Calculated properties

We ran r2SCAN with HSE06 band edges on Si on Sb's site in LiSbF6 [R-3] and found that its transition level ε(−1/0) measured from the VBM is 4.28 eV and its transition level ε(−1/0) measured down from the CBM is 3.49 eV.

We ran r2SCAN + SOC on CB electrons in PdSe2Tl2 [Pbam] (remark: The undoped crystal's own electrons and holes change the coefficient by 10 μV/K or more up to 10²⁰ per cm³ at 300 K, up to 10²¹ at 600 K and up to 10²¹ at 900 K, and the second set's often at heavier doping and lower temperature too. Those values hang on the overlap, and on giving electrons and holes the same relaxation time. r2SCAN can close a real gap. HSE06 gives these bands a gap of 0.11 eV) and found that its Seebeck coefficient at 300 K and a carrier concentration of 1e+18 cm⁻³ is -46 μV K⁻¹, its Seebeck coefficient at 300 K and a carrier concentration of 1e+19 cm⁻³ is -48 μV K⁻¹, its Seebeck coefficient at 300 K and a carrier concentration of 1e+20 cm⁻³ is -65 μV K⁻¹ and its Seebeck coefficient at 300 K and a carrier concentration of 1e+21 cm⁻³ is -59 μV K⁻¹.

When CuInSn6 [R-3] is calculated with optB88-vdW, the atomic volume is 26.8 Å³/atom.

We ran r2SCAN+U on SrCo4O8 [C2/m] and found that its effective hole mass parallel to a is 2.0 m_e and its hole effective mass along the b axis is 4.3 m_e.

When Ba4HfN4 [P-1] is calculated with r2SCAN shifted to the HSE06 gap, the theoretical absorption onset relative to the band gap is 0.25 eV, the direct absorption edge (α = 10 μm⁻¹) is 2.79 eV, the direct contribution to the absorption coefficient at 589 nm is 1.0 per μm and the theoretical maximum power conversion efficiency of a 0.5 μm thick solar cell from direct absorption is 21.1 %.

When GeHo2O5 [P2_1/c] is calculated with HSE06 (remark: 4f levels left out), the theoretical electronic band gap is 5.61 eV.

When cubic Bi4Si3O12 (110) deposited on cubic Y2O3 (110) is calculated with r2SCAN+rVV10 with HSE06 band edges, the E_v(Bi4Si3O12) - E_v(Y2O3) is -0.15 eV.

We ran MACE-MPA-0 (machine-learned potential) on Ir2SmSn2 [I4/mmm] and found that its bulk modulus B_0 is 121 GPa.

We ran r2SCAN on YSc2AgO [P4/mmm] and found that its D(E_F) is 0.87 per eV per atom.

When Co3Cu5 [P4/nmm] is calculated with PBEsol+DMFT at 600 K with a fixed double counting, the share of the density of states projected onto magnetic ions at the poorer gap edge in dynamical mean-field theory (0 if there is no gap or a wide band sets it) is 0.00 %.

We ran r2SCAN on Ge4Nb3Ti3 [Amm2] (biaxially strained by +2% in the (001) plane) and found that its unit-cell parameter a is 3.579 Å, its cell parameter along the b axis is 9.803 Å, its lattice parameter c is 9.536 Å, its crystal density is 7.076 g/cc, its average nearest-neighbor distance is 2.592 Å and its shortest Nb–neighbor distance in the first coordination shell is 2.633 Å.

When Ir3Sr2Zn9 [C2/c] is calculated with r2SCAN, the avg. Bader vol. (Sr) is 17.6 Å^3, the avg. Bader vol. (Ir) is 24.4 Å^3 and the avg. Bader vol. (Zn) is 15.4 Å^3.

When O_i diffusion in boron monoarsenide (BAs) [F-43m] (zinc-blende, q = 0) is calculated with HSE06, the three-dimensional migration energy is 2.33 eV.

We ran r2SCAN on BCuSe2 [C2/m] (at a temperature of 300 K) and found that its median mean free path of heat carriers is 6.9 nm, its median group velocity of heat-carrying phonons is 1.8 km/s and its median lifetime of heat-carrying phonons is 3.9 ps.

When AsBa4FSe2 [P2/m] is calculated with PET-MAD-S 1.6+D3(BJ) (machine-learned potential), the lowest zone-center optical phonon frequency (negative if imaginary) is -74.01 cm⁻¹.

When tellurium(IV) oxide (TeO2) [Fdd2] is calculated with r2SCAN (remark: signs depend on the cell's orientation), the Pockels tensor component r42 is -6.32 pm/V, the Pockels tensor component r51 is -4.77 pm/V, the Pockels tensor component r33 is -4.72 pm/V, the Pockels tensor component r13 is -1.67 pm/V and the Pockels tensor component r23 is -1.66 pm/V.

When the (100) facet of CeIr2 [Fd-3m] (terminated by half a layer of Ce over 2 Ir) is calculated with r2SCAN, the E_surf is 1.80 J/m^2.

When I4mm BaSrTi2O6(110) [perovskite (100)] on Pm-3m CsCl(110), fit 3 is calculated with r2SCAN+rVV10 with HSE06 band edges, the E_v(BaSrTi2O6) - E_v(CsCl) is 0.494 eV and the E_c(BaSrTi2O6) - E_c(CsCl) is -2.79 eV.

When Ta4W3 [P6/mmm] is calculated with MS1, the atomic volume is 17.4 Å³/atom.

When Sb substituting for Hf (4-fold site) in HfZrS3Te [P2/m] (1 in 4) is calculated with rVV10 (remark: doubtful), the total magnetization of the cell is 0.341 μ_B and the largest single-site spin moment (m_max) is 0.051 μ_B.

When CaNi2Sn [Pmma] is calculated with r2SCAN, the V_zz at the Ca nucleus is 1.34 ×10²¹ V/m², the EFG asymmetry (Ca) is 0.35, the Ca quadrupolar coupling constant C_Q (absolute value) is 1.32 MHz, the highest Ca NQR frequency is 0.280 MHz, the V_zz at the Sn nucleus is 9.70 ×10²¹ V/m² and the EFG asymmetry (Sn) is 0.28.

We ran DD-RSH-CAM on a H interstitial in AsGeS [Pnna] and found that its transition level ε(−1/+1) measured from the VBM is 2.01 eV and its transition level ε(−1/+1) measured down from the CBM is 0.82 eV.

When a 2D form of Ag2Cl6Te [R-3] (2L) is calculated with PET-MAD-S 1.6+D3(BJ) (machine-learned potential), the cleaving energy is 0.19 J/m^2.

We ran HSE06 on Al2As3B2P [Cm] and found that its atomic volume is 17.4 Å³/atom.

We ran a hydrogen-like model (on r2SCAN's band mass) on a K interstitial in Cd4SSe3 [Pmn2_1] (remark: a hydrogen-like estimate) and found that its donor energy level below the bottom of the conduction band is 0.02 eV and its deepest defect level measured from the nearest band edge is 0.02 eV.

When CdSiSr [P6_3/mmc] is calculated with optB86b-vdW, the atomic volume is 26.0 Å³/atom.

We ran r2SCAN + SOC on Cu2GeHgSe3Te [Cm] (remark: The undoped crystal's own electrons and holes change the coefficient by 10 μV/K or more up to 10¹⁹ per cm³ at 300 K, up to 10²⁰ at 600 K and up to 10²⁰ at 900 K, and the second set's often at heavier doping and lower temperature too. Those values, of which some even have their sign reversed, hang on the overlap, and on giving electrons and holes the same relaxation time. r2SCAN can close a real gap. HSE06 gives these bands a gap of 0.38 eV) and found that its intrinsic thermopower at 300 K is -45 μV K⁻¹, its intrinsic thermopower at 600 K is -52 μV K⁻¹ and its intrinsic thermopower at 900 K is -54 μV K⁻¹.

When Cr4Mn3 [I4/mmm] is calculated with r2SCAN, the Cr-3d N(E_F) per eV per Cr atom is 0.30 and the Mn-3d N(E_F) per eV per Mn atom is 0.31.

We ran an estimate of Ce³⁺'s light (r2SCAN+U ΔSCF and a learned potential's force constants) on AlLa3O6 [Cmc2_1] and found that its predicted Stokes shift ΔS of the Ce³⁺ activator is 0.53 eV and its predicted full width at half maximum of each of the two Ce³⁺ emission sub-bands at 300 K is 301 meV.

We ran r2SCAN+rVV10 on I8Rb2TcTl [P2/m] and found that its DOS-weighted average of E − E_VBM over occupied Tc 4d states is -2.99 eV, its I 5p orbital occupancy per atom is 5.3 and its DOS-weighted average of E − E_VBM over occupied I 5p states is -2.03 eV.

When LiPdRhF6 [P-31c] is calculated with HSE06, the theoretical smallest direct gap is 3.40 eV.

When I6NaTiTl2 [P1] is calculated with r2SCAN+U+rVV10, the E_above_hull is 42 meV per atom, the crystal density is 5.39 g/cc and the formation enthalpy with spin-orbit coupling is -0.871 eV/atom.